Formula; Symmetry; Method; Remark; Result
cubic ordered Hf₀.₂₅Ti₀.₇₅N; Pm3̄m, no. 221; r2SCAN; -; bulk modulus K 288 GPa
NbN(001) (rock salt type)/Rh(001) interface; -; r2SCAN+rVV10; -; "W_sep 3.77 J/m²; adhesion work (no more than twice the surface energy of the metal) 3.77 J/m²; Young–Dupré contact angle 76.9 deg; interfacial distance 2.00 Å"
monoclinic IrY₂Si; P2₁/m, no. 11; r2SCAN; -; "Im ε_inter at ħω = 3 eV 10; Im ε_inter at ħω = 5 eV 7.7"
hexagonal IrCsO₃; P6₃/mmc, no. 194; a learned potential, on slabs that it relaxed and DFT didn't; -; "average surface energy of the equilibrium crystal shape from slabs relaxed with a machine-learned potential rather than DFT 0.39 J/m²; fractional contribution of the dominant facet family to the Wulff surface area, using MLFF-relaxed rather than DFT-relaxed slabs 77 %; equilibrium crystal shape (ECS) flatness (slabs relaxed by ML potential, not DFT) 1; equilibrium morphology elongation (slabs optimised with an ML potential, not with DFT) 3.08; equilibrium morphology sphericity (slabs optimised by ML potential, not by DFT) 0.81"
monoclinic PtSr₂Cl₈; C2/m, no. 12; r2SCAN+rVV10; -; mean atomic volume 28.8 A^3/atom
Cu4HF3; Pm-3m; r2SCAN; doubtful; orientationally averaged effective hole mass (harmonic average) 0.760 m_e
monoclinic CeFr₃F₆; C2/m, no. 12; HSE06; -; theoretical minimum direct band gap 3.02 eV
MnNbF6; P-1; r2SCAN+U; -; "F_vib including zero-point energy at 50 K 47 meV/atom; F_vib including zero-point energy at 100 K 43 meV/atom; F_vib including zero-point energy at 200 K 28 meV/atom; F_vib including zero-point energy at 298 K 4 meV/atom; F_vib including zero-point energy at 600 K -111 meV/atom; F_vib including zero-point energy at 1000 K -320 meV/atom"